Calculated properties

DFT-r2SCAN gives TiAl3N4 (P-43m) a conventional cell volume (8 atoms) of 87.63 Å³. DFT-r2SCAN gives Nb5C4 (I4/m) a conventional cell volume (Z = 2) of 222.3 Å³ and a volume per atom of 12.35 Å³. DFT-PBE predicts that Au2BiAsO8 (C2) has a cell volume of 417.2 Å³ and a number of formula units Z of 2. revPBE gives TaVC2 (P-6) a unit-cell volume (12 atoms) of 131.7 Å³ and a volume per atom of 10.98 Å³. DFT-r2SCAN predicts that HfZrBSi (P4/mmm) has a unit cell volume (Z = 1) of 67.68 Å³. DFT-r2SCAN predicts that ordered CdTe0.75Se0.25 (P-43m) (remark: doubtful) has a cell volume of 268.8 Å³, a number of atoms in the cell of 8 and a volume per atom of 33.59 Å³. DFT-r2SCAN gives Nd2ReC2 (Pnma) a cell volume (Z = 4) of 366.8 Å³. DFT-PBEsol predicts that Cd2Zn5O7 (R3m) has a conventional cell volume (hexagonal axes, Z = 3) of 540.2 Å³ and a volume per atom of 12.86 Å³. DFT-r2SCAN gives Ti2TlCBi2 (P63/mmc) a volume of the conventional unit cell of 255.6 Å³ and a number of atoms in the cell of 12. DFT-HSE06 gives Ir4Hg3Si (I4/mmm) a unit cell volume (Z = 2) of 254.9 Å³. PET-MAD-S 1.6+D3(BJ) (machine-learned potential) predicts that CdGaAlSTe3 (P1) has a cell volume V (Z = 1) of 207.3 Å³. MACE-MPA-0 (machine-learned potential) predicts that Zr6PtCu (Pm-3) has a cell volume (Z = 1) of 161.3 Å³.